Calculated properties

monoclinic Sn3Ag2Se6 (space group C2/m, No. 12) was studied in r2SCAN meta-GGA, where its nearest neighbours (Sn–Se) equals 2.78 Å and its nearest neighbours (Ag–Se) equals 2.79 Å.